monoclinic AcBi3S6 (P21/m), Mn-for-Bi substitution (Mn_Bi), 2e (0.34, 0.25, 0.9) by HSE06 -> (+3/0) CTL above the VBM 0.17 eV, (+3/0) CTL below the CBM 1.87 eV, (0/−1) CTL above the VBM 0.49 eV, (0/−1) CTL below the CBM 1.55 eV